Formula & Symmetry & Functional & Convex hull distance ΔE_hull [meV per atom] & Cohesive energy Ec [eV/atom] & Electronic density of states at the Fermi level N(EF) [per eV per atom] & Unenhanced Sommerfeld coefficient γ [mJ/(mol K²)] & Mass per unit volume [g/cm3] \\
\hline
Al2Pd8Zr & C2/m & r²SCAN & 70 & 4.86 & 0.43 & 11.2 & 9.92 \\